According to r2SCAN meta-GGA, Ba4Zn3 [R-3m] has a shear elastic modulus of 10.5 GPa, an elastic modulus (E) of 26.2 GPa, a ν of 0.25, a crystallographic density Dx of 4.54 g cm⁻³, a bulk modulus of elasticity of 17.4 GPa and an A^U of 0.11. According to r2SCAN meta-GGA, LaPd5InP2 [P4/mmm] has a shear elastic modulus of 43.7 GPa, an elastic modulus (E) of 119 GPa, a ν of 0.36, a crystallographic density Dx of 9.29 g cm⁻³, a bulk modulus of elasticity of 142 GPa and an A^U of 0.57. According to r2SCAN meta-GGA, Sc6HfS8 [Fm-3m] has a shear elastic modulus of 58.4 GPa, an elastic modulus (E) of 145 GPa, a ν of 0.24, a crystallographic density Dx of 4.20 g cm⁻³, a bulk modulus of elasticity of 94.7 GPa and an A^U of 0.83. According to r2SCAN meta-GGA, Mg4NiIn [Immm] has a shear elastic modulus of 23 GPa and an elastic modulus (E) of 60 GPa. At the r²SCAN+rVV10 level, OsC4O4Cl2 [C2/c] shows a shear elastic modulus of 7.1 GPa, an elastic modulus (E) of 17.9 GPa, a ν of 0.25, a crystallographic density Dx of 3.28 g cm⁻³, a bulk modulus of elasticity of 11.8 GPa and an A^U of 0.85. At the r2SCAN meta-GGA level, Ca2Rh5AlB2 [P4/mbm] shows a shear elastic modulus of 82.7 GPa, an elastic modulus (E) of 212 GPa, a ν of 0.29, a crystallographic density Dx of 7.75 g cm⁻³, a bulk modulus of elasticity of 165 GPa and an A^U of 0.22. At the r2SCAN meta-GGA level, Ni2S3 [R-3c] shows a shear elastic modulus of 51.2 GPa, an elastic modulus (E) of 133 GPa, a ν of 0.30, a crystallographic density Dx of 4.77 g cm⁻³, a bulk modulus of elasticity of 110 GPa and an A^U of 0.12. At the r2SCAN meta-GGA level, Ag8InGa2 [C2/m] shows a shear elastic modulus of 22.2 GPa, an elastic modulus (E) of 61.7 GPa, a ν of 0.39, a crystallographic density Dx of 9.68 g cm⁻³, a bulk modulus of elasticity of 94.3 GPa and an A^U of 2.8. According to r2SCAN meta-GGA, Pd5InBi2 [I4/mmm] has a shear elastic modulus of 17.7 GPa, an elastic modulus (E) of 50.4 GPa, a ν of 0.42, a crystallographic density Dx of 11.9 g cm⁻³, a bulk modulus of elasticity of 102 GPa and an A^U of 6.7. At the r2SCAN meta-GGA level, Zr3TaCo8 [R3m] shows a shear elastic modulus of 77.7 GPa, an elastic modulus (E) of 204 GPa, a ν of 0.31, a crystallographic density Dx of 9.38 g cm⁻³, a bulk modulus of elasticity of 181 GPa and an A^U of 0.20. According to r2SCAN meta-GGA, Ba2LaAg2TaO8 [P4/mmm] has a shear elastic modulus of 56.3 GPa, an elastic modulus (E) of 146 GPa, a ν of 0.30, a crystallographic density Dx of 7.54 g cm⁻³, a bulk modulus of elasticity of 111 GPa and an A^U of 1.5. At the r²SCAN+rVV10 level, ordered In0.75Ga0.25Bi [P-43m] shows a shear elastic modulus of 7.9 GPa, an elastic modulus (E) of 21.4 GPa, a ν of 0.35, a crystallographic density Dx of 8.02 g cm⁻³, a bulk modulus of elasticity of 23.3 GPa and an A^U of 0.08.